First-principles data

formula  symmetry  functional  remark  result
GaNi₂Hf₂Sb  I4̄2d, #122  HSE06 + spin-orbit coupling  -  undoped thermopower at room temperature with ∇T along a -413 uV/K; undoped thermopower at 600 K with ∇T along a -191 uV/K; undoped thermopower at 900 K with ∇T along a -137 uV/K; Seebeck coefficient Sc of the undoped material at room temperature 60 uV/K; Seebeck coefficient Sc of the undoped material at 600 K -116 uV/K; Seebeck coefficient Sc of the undoped material at 900 K -124 uV/K
CaTe₂  I4/mcm, #140  HSE06 + spin-orbit coupling  -  undoped thermopower at 600 K with ∇T along a -37 uV/K; undoped thermopower at 900 K with ∇T along a -46 uV/K; Seebeck coefficient Sc of the undoped material at room temperature 391 uV/K; Seebeck coefficient Sc of the undoped material at 600 K 242 uV/K; Seebeck coefficient Sc of the undoped material at 900 K 178 uV/K
Bi₂Se₂S  R3̄m, #166  r2SCAN + spin-orbit coupling  The undoped crystal's own electrons and holes change the coefficient by 10 μV/K or more up to 10¹⁸ per cm³ at 300 K, up to 10¹⁹ at 600 K and up to 10²⁰ at 900 K, and the second set's often at heavier doping and lower temperature too. Those values, of which some even have their sign reversed, hang on the gap, and on giving electrons and holes the same relaxation time. r2SCAN usually makes a gap too narrow. HSE06 gives these bands a gap of 0.13 eV  undoped thermopower at 600 K with ∇T along a -67 uV/K; Seebeck coefficient Sc of the undoped material at 600 K 73 uV/K; Seebeck coefficient Sc of the undoped material at 900 K 165 uV/K
HgAg₄Ge₂S₇  Cc, #9  r2SCAN + spin-orbit coupling  The undoped crystal's own electrons and holes change the coefficient by 10 μV/K or more up to 10¹⁹ per cm³ at 900 K, and the second set's often at heavier doping and lower temperature too. Those values, of which some even have their sign reversed, hang on the gap, and on giving electrons and holes the same relaxation time. r2SCAN usually makes a gap too narrow. HSE06 gives these bands a gap of 1.62 eV  intrinsic Seebeck coefficient at 600 K -663 uV/K; intrinsic Seebeck coefficient at 900 K -471 uV/K